Al2O3 [P1]
functional: r2SCAN meta-GGA
mean net atomic charge of Al from Bader analysis: 2.58 e
mean net atomic charge of O from Bader analysis: -1.72 e

tetragonal Sn$_{2}$Ca$_{4}$N [I4$_{1}$/amd]
functional: r2SCAN meta-GGA
mean net atomic charge of Ca from Bader analysis: 1.33 e
mean net atomic charge of Sn from Bader analysis: -1.64 e
mean net atomic charge of N from Bader analysis: -2.05 e

Ba4TiAs4 [P-43n]
functional: r2SCAN+rVV10
mean net atomic charge of Ba from Bader analysis: 1.33 e
mean net atomic charge of Ti from Bader analysis: 1.42 e
mean net atomic charge of As from Bader analysis: -1.69 e

cubic NbBi$_{12}$O$_{20}$ [I23]
functional: r2SCAN meta-GGA
mean net atomic charge of Bi from Bader analysis: 1.84 e
mean net atomic charge of Nb from Bader analysis: 2.63 e
mean net atomic charge of O from Bader analysis: -1.23 e

La2NiSn [Pnma]
functional: r2SCAN meta-GGA
mean net atomic charge of La from Bader analysis: 1.27 e
mean net atomic charge of Ni from Bader analysis: -0.92 e
mean net atomic charge of Sn from Bader analysis: -1.62 e

tetragonal YbSi$_{3}$ [I4/mmm]
functional: r2SCAN meta-GGA
mean net atomic charge of Yb from Bader analysis: 1.33 e
mean net atomic charge of Si from Bader analysis: -0.44 e

tetragonal Sn$_{3}$Pd$_{4}$YBa$_{2}$ [P$\bar{4}$m2]
functional: r2SCAN meta-GGA
mean net atomic charge of Ba from Bader analysis: 1.24 e
mean net atomic charge of Y from Bader analysis: 1.58 e
mean net atomic charge of Pd from Bader analysis: -0.97 e
mean net atomic charge of Sn from Bader analysis: -0.06 e

monoclinic GaFeLi$_{2}$O$_{4}$ [P2/m]
functional: r2SCAN+U
mean net atomic charge of Li from Bader analysis: 0.90 e
mean net atomic charge of Fe from Bader analysis: 1.88 e
mean net atomic charge of Ga from Bader analysis: 1.96 e
mean net atomic charge of O from Bader analysis: -1.41 e